the LiMgVO₄(011) surface (Cmcm) was studied in r²SCAN+rVV10, where its surface formation energy equals 0.99 J/m2.
The (113) surface of NaLi3Ag2Sb2 (P-4m2) was studied in r²SCAN+rVV10, where its surface formation energy equals 0.73 J/m2.
the ThSi2-type USi₂(100) surface (7.7 Å film) was studied in r2SCAN, where its surface formation energy equals 1.79 J/m2.
Within PBEsol, the TiVAs(100) surface (P4/nmm) (5.3 Å film) is found to have a surface formation energy of 2.26 J/m2.
the NbRh(001) surface (Pmma) (top layer Rh, then 2 Nb) was studied in r2SCAN, where its surface formation energy equals 2.41 J/m2.
the Hg₄ZnTe₅(112̄3) surface (R3m) was studied in r²SCAN+rVV10, where its surface formation energy equals 0.31 J/m2.
Within r²SCAN+rVV10, the Cu₂Ga₂Te₃Se(301̄) surface (C2) is found to have a surface formation energy of 0.55 J/m2.
Within LDA, the Sr₃MgIn(001) surface (Cmcm) (5.8 Å film) (remark: doubtful: it includes the strain energy of another functional's geometry) is found to have a surface formation energy of 0.67 J/m2.
the YIr₃(100) surface (C2/m) (12.9 Å film) was studied in vdW-DF-cx (remark: doubtful: it includes the strain energy of another functional's geometry), where its surface formation energy equals 2.72 J/m2.
Within r2SCAN, the (01-11) surface of Tl3Te2 (P-3m1) is found to have a surface formation energy of 0.13 J/m2.
Within r²SCAN+rVV10, the (110) surface of K2TeS4 (C2/m) is found to have a surface formation energy of 0.28 J/m2.
Within r²SCAN+rVV10, the (010) surface of K3DyAs2S8 (C2/c) (ending in K (out of KS2) over half a plane of K, 2 S (out of KS2) and 2 As) is found to have a surface formation energy of 0.33 J/m2.
Within r²SCAN+SOC, the (100) surface of CaPdBi (Pnma) (11.1 Å film) (remark: doubtful: it includes the strain energy of another functional's geometry) is found to have a surface formation energy of 0.79 J/m2.
Within r2SCAN, the Ti₂ON(110) surface (P4/mmm) (top layer Ti₂ON, then Ti₂ON) is found to have a surface formation energy of 1.18 J/m2.
Within r²SCAN+rVV10, the LiSiBO₄(100) surface (I4̄) is found to have a surface formation energy of 1.39 J/m2.
The (011) surface of Ca2CoIrO6 (P21/c) was studied in r2SCAN, where its surface formation energy equals 1.17 J/m2.